Calculations on Eu3Ga4Ge6 in C2/m, no. 12 with r²SCAN yield a distance between nearest germanium atoms of 2.49 Å, a d_NN(Ga–Ge) of 2.51 Å, a d_NN(Eu–Ge) of 2.99 Å and a d_NN(Eu–Ga) of 3.05 Å.
With r²SCAN, we obtain for CaMgGa3 in Cmcm, no. 63 a distance between nearest gallium atoms of 2.43 Å, a d_NN(Mg–Ga) of 2.71 Å and a d_NN(Ca–Ga) of 3.22 Å.
With r²SCAN, we obtain for BaMgZn in P21/c, no. 14 a d_NN(Mg–Zn) of 2.82 Å and a d_NN(Ba–Zn) of 3.41 Å.
With r²SCAN+U, we obtain for SrCmVO4 in Aem2, no. 39 a d_NN(V–O) of 1.94 Å, a minimum Cm–O interatomic distance of 2.28 Å and a d_NN(Sr–O) of 2.38 Å.
Calculations on MnSiO3 garnet with r²SCAN+U yield a d_NN(Si–O) of 1.62 Å and a d_NN(Mn–O) of 2.13 Å.
With r²SCAN, we obtain for CaCoNiGe2 in I-4m2, no. 119 a d_NN(Co–Ge) of 2.34 Å, a d_NN(Ni–Ge) of 2.34 Å and a d_NN(Ca–Ge) of 3.14 Å.
With r²SCAN+rVV10, we obtain for K2NaBP2 in C2/m, no. 12 a d_NN(B–P) of 1.77 Å, a d_NN(Na–P) of 2.87 Å and a d_NN(K–B) of 3.12 Å.
Calculations on Li3Np2PuSe6 in C2/m with r²SCAN yield a d_NN(Li–Se) of 2.86 Å, a d_NN(Np–Se) of 2.93 Å and a d_NN(Pu–Se) of 2.93 Å.
With r²SCAN+U, we obtain for K2MnSn3O8 in R3m a d_NN(Sn–O) of 2.07 Å, a d_NN(Mn–O) of 2.10 Å and a d_NN(K–O) of 2.58 Å.
With r²SCAN, we obtain for tetragonal Na3SbS4 a d_NN(Sb–S) of 2.34 Å and a d_NN(Na–S) of 2.89 Å.
Calculations on BiGa2OF7 in Imm2, no. 44 with r²SCAN yield a d_NN(Ga–F) of 1.89 Å, a d_NN(Ga–O) of 1.89 Å and a d_NN(Bi–O) of 2.13 Å.
Calculations on RbK2Cu2F7 in I4/mmm with r²SCAN yield a d_NN(Cu–F) of 1.93 Å, a d_NN(K–F) of 2.62 Å and a d_NN(Rb–F) of 2.87 Å.
With r²SCAN, we obtain for Sn2SbO6 in P42/mnm, no. 136 a d_NN(Sn–O) of 2.08 Å and a d_NN(Sb–O) of 2.09 Å.
With r²SCAN, we obtain for YZnSi in P63/mmc, no. 194 a d_NN(Zn–Si) of 2.36 Å and a d_NN(Y–Zn) of 3.11 Å.
With r²SCAN+rVV10, we obtain for Tl3Ce2YSe6 in C2/m, no. 12 a d_NN(Y–Se) of 2.88 Å, a d_NN(Ce–Se) of 2.97 Å and a d_NN(Tl–Se) of 3.29 Å.
With r²SCAN, we obtain for Ti2CoIr2CuAl2 in P-4m2 a d_NN(Ti–Co) of 2.60 Å, a d_NN(Ti–Ir) of 2.60 Å, a d_NN(Co–Al) of 2.61 Å, a d_NN(Cu–Al) of 2.61 Å and a d_NN(Ir–Al) of 2.61 Å.
Calculations on Sc4V2Ge3C3 in C2/c, no. 15 with r²SCAN yield a d_NN(V–C) of 2.01 Å, a d_NN(Sc–C) of 2.27 Å and a distance between nearest germanium atoms of 2.60 Å.
With r²SCAN+rVV10, we obtain for Ba9La2S12 in C2/m a d_NN(La–S) of 2.95 Å and a d_NN(Ba–S) of 3.05 Å.
Calculations on Mg4IrPtGe2 in P-6m2, no. 187 with r²SCAN yield a d_NN(Ir–Ge) of 2.50 Å, a d_NN(Pt–Ge) of 2.50 Å, a distance between nearest magnesium atoms of 2.80 Å and a d_NN(Mg–Ir) of 2.83 Å.
Calculations on Nb3FeRu2 in Cmmm, no. 65 with r²SCAN yield a d_NN(Nb–Fe) of 2.68 Å and a d_NN(Nb–Ru) of 2.70 Å.